Simulation summary

Task: estimate the r²SCAN result for NaSbSeS (R3m).
Answer: field gradient Vzz (Na) -0.173 ×10²¹ V/m², field gradient's asymmetry (Na) 0.00, quadrupole coupling size (Na) 0.434 MHz, highest NQR line (Na) 0.217 MHz, field gradient Vzz (Sb) 0.99 ×10²¹ V/m² and field gradient's asymmetry (Sb) 0.00

Q: What does HSE06 with spin–orbit coupling give for Ba<sub>4</sub>Sn<sub>2</sub>O (P2<sub>1</sub>/m)?
A: The undoped Seebeck coefficient (third, 300 K) is -19 μV/K, the undoped Seebeck coefficient (third, 600 K) is -65 μV/K and the undoped Seebeck coefficient (third, 900 K) is -93 μV/K.

Task: estimate the r2SCAN with HSE06 band edges result for F substituting for Se in Be<sub>2</sub>TeSe (I-42d).
Answer: zero phonon line (hole capture at charge 0) 2.14 eV, relaxation energy (hole capture at charge 0) 0.77 eV, mean phonon energy (hole capture at charge 0) 40 meV, lower bound on the Huang Rhys factor (hole capture at charge 0) 19.2, classical barrier to nonradiative capture (hole capture at charge 0) 0.61 eV and emission peak if radiative (hole capture at charge 0) 1.37 eV

Q: What does r2SCAN+D4 give for Zn<sub>3</sub>SeTe<sub>2</sub> (P6<sub>3</sub>mc)?
A: The hole mass (harmonic mean over directions) is 0.279 m_e.

Q: What does r²SCAN give for LaMgIrIn<sub>3</sub> (Pmma)?
A: The mean interband ε2 from 800 to 2500 nm is 22.

Task: estimate the GAM result for LaAg<sub>2</sub>Zn<sub>2</sub> (Fmmm) (remark: doubtful: it relaxed to a cell whose proportions differ from the given one's by over 8%).
Answer: volume 23 Å³ per atom

Task: estimate the r2SCAN+rVV10 result for Sr<sub>4</sub>TeS<sub>3</sub> (R-3m).
Answer: computed least direct gap 2.41 eV and computed band gap with spin-orbit coupling 1.56 eV

Task: estimate the r2SCAN+rVV10 result for BaP<sub>2</sub> (P2<sub>1</sub>/c).
Answer: electron mass (along c) 0.35 m_e, electron mass (along b) 0.56 m_e and electron mass (normal to the bc plane) 1.1 m_e

Task: estimate the r²SCAN result for the (100) surface of Y2RuZn (P4/mmm) (ending in half a plane of Y over RuZn).
Answer: work function 2.8 eV

Task: estimate the r²SCAN result for Mn<sub>2</sub>Co<sub>4</sub>GaGe (R-3m).
Answer: plasma frequency 3.70 eV, rms Fermi velocity 3.62 ×10⁵ m/s, resistivity times mean free path 14.2 ×10⁻¹⁶ Ω m², lowest plasma frequency 3.66 eV, highest plasma frequency 3.77 eV and resistivity times mean free path along best axis 13.9 ×10⁻¹⁶ Ω m²

Q: What does r2SCAN+rVV10 give for TiTe<sub>5</sub> (Cm)?
A: The mean electron mass is 0.24 electron masses.

Task: estimate the r²SCAN result for NbAlF<sub>5</sub> (Immm) (remark: doubtful: a missing or small moment may come from starting with too little spin, or none).
Answer: energy of formation -2.9 eV per atom

Task: estimate the r2SCAN+rVV10 result for MgIn<sub>2</sub>Te<sub>4</sub> (I-4).
Answer: field gradient Vzz (Mg) -0.092 ×10²¹ V/m², field gradient's asymmetry (Mg) 0.00, quadrupole coupling size (Mg) 0.445 MHz, highest NQR line (Mg) 0.133 MHz, field gradient Vzz (Te) -30.8 ×10²¹ V/m² and field gradient's asymmetry (Te) 0.60

Q: What does r²SCAN give for Ti2PdAl (P4/mmm)?
A: The nearest neighbours (Pd–Al) is 2.75 Å and the nearest neighbours (Ti–Ti) is 2.75 Å.

Q: What does HSE give for La<sub>3</sub>SbAs<sub>2</sub> (Immm)?
A: The volume is 31 Å³ per atom.

Q: What does r²SCAN give for Ca<sub>3</sub>Si<sub>4</sub> (Immm) (remark: metallic, and in good metals electrons carry most of the heat)?
A: The bulk over shear modulus is 1.46, the longitudinal sound speed is 6.87 km/s, the transverse sound speed is 4.11 km/s, the mean sound speed is 4.55 km/s, the Debye temperature is 481 K and the minimum lattice thermal conductivity is 1.1 W/(m K).

Task: estimate the r2SCAN with spin–orbit coupling result for holes in AgCuHgGeSe<sub>4</sub> (I-4) (remark: The undoped crystal's own electrons and holes change the coefficient by 10 μV/K or more up to 10¹⁹ per cm³ at 300 K, up to 10²⁰ at 600 K and up to 10²⁰ at 900 K, and the second set's often at heavier doping and lower temperature too. Those values, of which some even have their sign reversed, hang on the gap, and on giving electrons and holes the same relaxation time. r2SCAN can close a real gap).
Answer: highest power factor over relaxation time (with a coefficient of at least 100 microvolt per K, 300 K) 12 ×10¹⁰ W/(m K² s)

Q: What does SCAN give for PdPt<sub>3</sub>Te<sub>3</sub>Se<sub>5</sub> (R3)?
A: The computed band gap is 0.0 eV.

Task: estimate the r2SCAN+U result for Ca<sub>2</sub>FeTeO<sub>6</sub> (P-1).
Answer: energy above hull 56 meV/atom, density 4.93 g/cm³ and formation energy with spin-orbit coupling -2.273 eV/atom

Q: What does r2SCAN+rVV10 with HSE06 band edges give for a dicesium trisulfide (110)/bismuth telluride (0001) heterostructure?
A: The valence offset (film less substrate) is 0.570 eV and the conduction offset (film less substrate) is 2.72 eV.

Task: estimate the r²SCAN result for La<sub>4</sub>AgIn (P4/mmm).
Answer: mean Bader charge (La) 0.71 e, mean Bader charge (Ag) -1.45 e and mean Bader charge (In) -1.39 e

Task: estimate the r²SCAN result for Ag<sub>2</sub>BeSiSe<sub>4</sub> (I-4).
Answer: electron Frohlich coupling 0.366, electron polaron binding 11 meV, electron polaron mass 0.19 m_e and mean longitudinal polar phonon 31 meV

Q: What does GFN1-xTB (tight binding) give for h-BN ([1-100] axis strained uniaxially by -3.6%)?
A: The mean electron mass is 0.71 electron masses.

Task: estimate the r²SCAN result for AlTaO<sub>4</sub> (Pnc2) (remark: signs depend on the cell's orientation).
Answer: second-harmonic coefficient (d33) -2.51 pm/V, second-harmonic coefficient (d32) 1.64 pm/V and second-harmonic coefficient (d31) -0.34 pm/V

Task: estimate the r²SCAN result for Pt<sub>2</sub>AgAu (R-3m).
Answer: shear modulus 53.2 GPa, Young's modulus 146 GPa, Poisson ratio 0.38, density 17.8 g/cm³, hydrostatic bulk modulus 194 GPa and universal anisotropy index 1.6

Q: What does r²SCAN give for LaPtSi<sub>2</sub> (Cmcm)?
A: The resistivity at 300 K is 19 μΩ cm.

Q: What does r2SCAN+rVV10 give for C9H15N9OZn (Cc)?
A: The energy above hull is 192 meV/atom, the cohesive energy is 4.47 eV/atom and the density is 1.69 g/cm³.

Task: estimate the r2SCAN with HSE06 band edges result for F vacancy in BaTaF7 (Pa-3) (site 24d at 0.1 0.13 0.77, in the growth that favours it most).
Answer: formation energy with Fermi level in mid gap -1.57 eV

Q: What does HISS give for Au<sub>8</sub>Ag (I4/mmm) ([110] axis strained uniaxially by +1%)?
A: The computed band gap is 0.0 eV.

Task: estimate the r2SCAN+U result for Ca<sub>4</sub>MnFe<sub>3</sub>O<sub>10</sub> (P2<sub>1</sub>/c).
Answer: volume 12 Å³ per atom

Q: What does r2SCAN shifted to the HSE06 gap give for Yb<sub>2</sub>CuGe<sub>4</sub>O<sub>12</sub> (P-1)?
A: The onset of direct absorption at 1 per μm is 4.60 eV, the computed onset above band gap is 0.29 eV, the onset of direct absorption at 10 per μm is 4.73 eV, the direct absorption at 589 nm is 0.00 per μm and the efficiency of an ideal solar cell 0.5 μm thick by direct absorption is 0.0 %.

Q: What does HSE give for Sn on a lattice site complexed with a H interstitial defect in diamond-cubic Ge?
A: The transition level above valence band (+1/-1) is 0.41 eV and the transition level below conduction band (+1/-1) is 0.34 eV.